Computed values

Formula, Space group, Functional, Result
LiCu3, Pm-3m, HSE06, volume 12.2 Å³/atom
CsMnSe2, I-4m2, PBEsol, formation energy -0.63 eV/atom
Ge1 I4 Rb1 Tl1, "I4mm, #107", r²SCAN+rVV10, electron mass (in the ab plane) 0.12 m_e; electron mass (along c) 9.8 m_e
Nb14 Sb1 Sn1, "Cmmm, #65", r2SCAN, states at Fermi level with spin-orbit coupling 0.86 per eV per atom